Calculated properties

With PET-MAD-S 1.6+D3(BJ) (machine-learned potential), we obtain for Ta$_2$LiKO$_6$ (R32, #155) a volume of the unit cell (hexagonal axes) of 357.4 Å³, a number of atoms in the cell of 30 and a volume per atom of 11.91 Å³.
With PBEsol, we obtain for cubic rubidium cadmium fluoride a volume of the unit cell of 85.81 Å³, a number of atoms in the cell of 5 and a volume per atom of 17.16 Å³.
Calculations on CoGe$_4$As$_2$ (P$\bar{3}$m1, #164) with r2SCAN yield a volume of the unit cell of 152.9 Å³ and a number of formula units Z of 1.
Calculations on ZnRh$_2$Ir (I$\bar{4}$m2, #119) with HSE06 yield a volume of the unit cell (Z = 2) of 108.8 Å³.
Calculations on CsCr3Bi5 (Amm2) with r2SCAN yield a volume of the unit cell of 568.6 Å³ and a number of formula units Z of 2.
Calculations on AlInN$_2$ (I$\bar{4}$2d, #122) with PET-OMat-S (machine-learned potential) yield a volume of the unit cell of 209.0 Å³, a number of formula units Z of 4 and a volume per atom of 13.06 Å³.
With r2SCAN+rVV10, we obtain for cadmium pyrophosphate (P$\bar{1}$, #2) a volume of the unit cell (22 atoms) of 261.8 Å³ and a volume per atom of 11.90 Å³.
Calculations on Ru7C (P3m1) with r2SCAN yield a volume of the unit cell (80 atoms) of 1003 Å³.
Calculations on TiZr$_2$Pb$_3$O$_9$ (Pm, #6) with PBEsol yield a volume of the unit cell of 207.8 Å³ and a number of atoms in the cell of 15.
With PBE, we obtain for V$_3$OS (Cmcm, #63) a volume of the unit cell of 223.0 Å³ and a number of formula units Z of 4.
Calculations on RaLa2PtO5 (P4/mbm) with r2SCAN yield a volume of the unit cell (Z = 2) of 288.9 Å³.
With PET-OMat-S (machine-learned potential), we obtain for Re$_2$V$_2$C$_3$ (C2/m, #12) a volume of the unit cell (14 atoms) of 144.3 Å³.
Calculations on PdLaMgSi$_2$ (I$\bar{4}$m2, #119) with PBEsol yield a volume of the unit cell of 187.9 Å³ and a number of atoms in the cell of 10.
Calculations on CsCl-type RuHf with PBE yield a volume of the unit cell (2 atoms) of 34.24 Å³.
With r2SCAN, we obtain for NaLiHSiB3O8 (P21/c) a volume of the unit cell (Z = 4) of 591.0 Å³.
Calculations on Cs2SrPb2Se2S2 (C2/m) with PET-MAD-S 1.6+D3(BJ) (machine-learned potential) yield a volume of the unit cell (18 atoms) of 616.8 Å³.
With r2SCAN, we obtain for IrRu (I4$_1$/amd, #141) a volume of the unit cell of 111.4 Å³ and a number of formula units Z of 4.
Calculations on CaHI2 (C2/m) with r2SCAN+rVV10 yield a volume of the unit cell (Z = 4) of 534.9 Å³.
With revPBE, we obtain for Sn$_8$AuPd (C222, #21) a volume of the unit cell (Z = 2) of 531.8 Å³ and a volume per atom of 26.59 Å³.
With r2SCAN, we obtain for MoNiP2 (P63/mmc) a volume of the unit cell (8 atoms) of 107.0 Å³ and a volume per atom of 13.38 Å³.
With PBEsol, we obtain for V5Ru2Fe (I4/mmm) a volume of the unit cell (Z = 2) of 200.1 Å³.
With optB86b-vdW, we obtain for lithium hexafluorotitanate (P$\bar{3}$1m, #162) a volume of the unit cell of 92.63 Å³ and a number of formula units Z of 1.
Calculations on Mn$_4$TiTa (F$\bar{4}$3m, #216) with PET-OMat-S (machine-learned potential) yield a volume of the unit cell (24 atoms) of 309.1 Å³.
With r2SCAN, we obtain for Nb$_5$Ta$_2$Hf (Cmmm, #65) a volume of the unit cell of 295.8 Å³ and a number of atoms in the cell of 16.
With r2SCAN+rVV10, we obtain for C$_{16}$H$_{19}$CrS$_2$ (P$\bar{1}$, #2) a volume of the unit cell (Z = 2) of 720.5 Å³.
With HSE06, we obtain for NaRbTeSe (P3m1) a volume of the unit cell of 152.0 Å³ and a number of formula units Z of 1.
Calculations on BaIr2P2 (I4/mmm) with PBEsol yield a volume of the unit cell (10 atoms) of 194.3 Å³.
With r2SCAN, we obtain for Ba$_4$Sb$_2$O$_9$ (P6$_3$/m, #176) a volume of the unit cell of 531.9 Å³ and a number of formula units Z of 2.
Calculations on RhNb$_3$ (Pm$\bar{3}$n, #223) with PBEsol yield a volume of the unit cell (8 atoms) of 133.1 Å³.
With PBEsol, we obtain for MnCdSe$_2$ (P3m1, #156) a volume of the unit cell (4 atoms) of 105.2 Å³ and a volume per atom of 26.31 Å³.
Calculations on Ti$_3$B$_4$ (Immm, #71) with r2SCAN yield a volume of the unit cell (14 atoms) of 135.5 Å³.
With PBEsol, we obtain for BiCuS$_2$ (R$\bar{3}$m, #166) a volume of the unit cell (hexagonal axes) of 228.7 Å³ and a number of atoms in the cell of 12.